Compound, Symmetry, System, Theory, Result
"interface of In₀.₁₈₇₅Al₀.₈₁₂₅P with AlAs₀.₇₅P₀.₂₅, strained to GaAs (001)", -, -, HSE06 + spin-orbit coupling, conduction band offset of AlAs₀.₇₅P₀.₂₅ with respect to In₀.₁₈₇₅Al₀.₈₁₂₅P 0.127 eV; valence band offset of In₀.₁₈₇₅Al₀.₈₁₂₅P with respect to AlAs₀.₇₅P₀.₂₅ -0.225 eV; calculated band gap E_g of In₀.₁₈₇₅Al₀.₈₁₂₅P 2.039 eV; calculated band gap E_g of AlAs₀.₇₅P₀.₂₅ 1.941 eV
Co₅Fe₇Y, Imm2, -, r2SCAN, net magnetization 1.93 T; spin polarisation at the Fermi level -56 %
ClCsO₃U, P2₁/m, -, r2SCAN, static dielectric constant 9.6
Bi₂SnZn, Pmmn, uniaxially strained by -2% along [001], PBEsol, V/N 26.5 Å³ per atom
ordered Cd₀.₄Zn₀.₆Se, I-4m2, -, r2SCAN, heat of formation -0.80 eV atom⁻¹
AcHO, Pnma, (101) face, r2SCAN, surface energy γ 0.79 J m-2
CoGa₄LaPd₂, R-3m, -, r2SCAN, net spin moment 0.00 μB/atom
Ge₇Ir₅, I4mm, "neutral Va_Ge (site 2 of 3), calculated in a cell of 36 atoms", PBEsol, density of states within about 0.4 eV of the Fermi energy 0.419 states/eV per atom
Ir₂PtV, P4/mmm, -, r2SCAN, V 3d partial density of states at the Fermi level per eV per V atom 1.22; Ir 5d partial density of states at the Fermi level per eV per Ir atom 0.52; Pt 5d partial density of states at the Fermi level per eV per Pt atom 0.32
LaO₁₉Pa₇, R3m, -, HSEsol, heat of formation -3.85 eV atom⁻¹
InN, Pbam, -, "Meep, on r²SCAN with the gap of HSE06", extinction ratio of the wire grid at 193 nm 34.0 dB; optical transmission through the wire-grid polarizer (WGP) at 193 nm 29 %
C₅Hf₂Nb₂Ti, R3m, "W_Ti, substitution level 1/4", r2SCAN, density of states within about 0.4 eV of the Fermi energy 0.278 states/eV per atom